Task: estimate the r2SCAN meta-GGA result for tetragonal Co3Ni [P4/mmm, no. 123].
Answer: wavelength of the reflectance dip 500 nm and reflectance at the dip minimum 59 %

Task: estimate the r2SCAN meta-GGA result for tetragonal Mg4ZrPt15 [P4/mmm, no. 123].
Answer: wavelength of the reflectance dip 670 nm and reflectance at the dip minimum 56 %

Task: estimate the r2SCAN meta-GGA result for monoclinic Ba2Zn3In2 [C2/m, no. 12].
Answer: wavelength of the reflectance dip 610 nm and reflectance at the dip minimum 43 %

Task: estimate the r2SCAN meta-GGA result for hexagonal YScCTe [P-6m2, no. 187].
Answer: wavelength of the reflectance dip 460 nm and reflectance at the dip minimum 28 %

Task: estimate the r2SCAN meta-GGA result for rhombohedral Hf3O [R-3c, no. 167].
Answer: wavelength of the reflectance dip 540 nm and reflectance at the dip minimum 45 %

Task: estimate the r2SCAN meta-GGA result for tetragonal AgAu2 [I4_1/amd, no. 141].
Answer: wavelength of the reflectance dip 450 nm and reflectance at the dip minimum 38 %

Task: estimate the r2SCAN meta-GGA result for Lu4Rh7Ge6 [Im-3m].
Answer: wavelength of the reflectance dip 430 nm and reflectance at the dip minimum 44 %

Task: estimate the r2SCAN+U result for Sr3Mn2WO9 [P-3m1].
Answer: wavelength of the reflectance dip 430 nm and reflectance at the dip minimum 9 %

Q: What does r2SCAN meta-GGA give for monoclinic La3Zn2Si4 [C2/m, no. 12]?
A: The wavelength of the reflectance dip is 440 nm and the reflectance at the dip minimum is 40 %.

Q: What does r2SCAN meta-GGA give for tetragonal Y2InSi2 [P4/mbm, no. 127]?
A: The wavelength of the reflectance dip is 520 nm and the reflectance at the dip minimum is 50 %.

Task: estimate the r2SCAN meta-GGA result for tetragonal YScIn2 [P4/mmm, no. 123].
Answer: wavelength of the reflectance dip 670 nm and reflectance at the dip minimum 47 %

Task: estimate the r2SCAN meta-GGA result for orthorhombic Mo5Mn [Cmmm, no. 65].
Answer: wavelength of the reflectance dip 440 nm and reflectance at the dip minimum 56 %